{"compound": "HgBeO2", "space_group": "P21", "system": "(001) surface", "method": "band alignment in G0W0 (on r²SCAN's bands)", "surface G0W0 ionization potential [eV]": 7.93, "surface one-shot GW electron affinity at the most stable facet [eV]": 5.28}
{"compound": "PbZrO3", "space_group": "Pbam", "system": "(001) surface", "method": "G₀W₀@r²SCAN, with the vacuum from r²SCAN", "surface G0W0 ionization potential [eV]": 6.05, "surface electron affinity χ at the G_0W_0 level [eV]": 1.84}
{"compound": "Bi12O20Ti(110) surface", "space_group": "I23, cubic", "method": "band alignment in G0W0 (on r²SCAN's bands)", "remark": "about 0.3 eV less on a face of like energy", "surface G0W0 ionization potential [eV]": 6.43, "surface one-shot GW electron affinity at the most stable facet [eV]": 2.76}